formula, symmetry, case, method, strain-induced change in total energy [meV/atom], applied uniaxial stress (σ > 0 for tension) [GPa]
Al₃BN₂P₂, P-4m2, under uniaxial strain of +2.4% in the [001] direction, LDA, 3.285, 3.533